PET-OMAD-S (machine-learned potential) predicts that Ag substituting for Cd in Pb3CdS2Te2 [Pm] (1 in 4) has a ΔE_sub of 0.84 eV.
DFT-PBEsol predicts that Si substituting for O (next to 2 Mg and 2 Mo) in Mg2Mo3O8 [P63mc] (1 in 16) (remark: doubtful: the cells may differ in a second way, such as a distortion that only some of them made, so their differences needn't come from the stated change) has a ΔE_sub of 4.41 eV.
optB88-vdW predicts that Sn substituting for Ge (site 3 of 3) in Sr2Pt3ZnGe4 [C222] (1 in 12) (remark: doubtful: it includes the strain energy of another functional's geometry) has a ΔE_sub of 0.03 eV.
r2SCAN+D3(BJ)-ATM gives Cd_Ag (8-fold site) in weberite-type Ag2ZnAlF7 (1 in every 8 substituted) a ΔE_sub of -0.43 eV.
N12 predicts that Cd_Ga (site 2 of 2) in Ga2AlB2P5 [Cm, monoclinic] (1 in every 10 substituted) (remark: doubtful: it includes the strain energy of another functional's geometry) has a ΔE_sub of 1.70 eV.
MACE-MPA-0 (machine-learned potential) gives Ga substituting for Ge in V6AlGe [Pm-3] (1 in 4) a ΔE_sub of 0.49 eV.
DFT-r2SCAN gives C_N in Hf2GeN [P6_3/mmc, hexagonal] (1 in every 8 substituted) (remark: doubtful) a ΔE_sub of 0.82 eV.
DFT-r2SCAN gives Cu_Ni (11-fold site) in nickel hafnium germanide Ni6HfGe4 [P-6m2, hexagonal] (1 in every 18 substituted) a ΔE_sub of 0.66 eV.
OFR2 gives P_Ge in ordered Ge0.2Si0.8 [I4_1/amd, tetragonal] (1 in every 10 substituted) (remark: doubtful: it includes the strain energy of another functional's geometry) a ΔE_sub of 0.28 eV.
PET-OMat-S (machine-learned potential) predicts that Te_Se (3-fold site) in strontium molybdenum selenide SrMo6Se8 [R-3, rhombohedral] (1 in every 16 substituted) has a ΔE_sub of 0.95 eV.
MACE-MPA-0 (machine-learned potential) gives Fe substituting for Ta in TaCr2 [Fd-3m] (1 in 8) a ΔE_sub of 1.26 eV.
DFT-HSE06 predicts that Cd_Ga in MgGa2SiN4 [I-42m, tetragonal] (1 in every 10 substituted) has a ΔE_sub of 4.42 eV.